First-principles data

When WRu$_3$ [Imm2] (-3% uniaxial strain parallel to [001]) is calculated with PBEsol, the cell volume per atom is 13.7 Å³ per atom.

When zinc-blende ZnS (-1% uniaxial strain parallel to [001]) is calculated with r²SCAN+D4, the strain energy E$_s$ is 0.353 meV/atom and the tension-positive uniaxial stress is -0.578 GPa.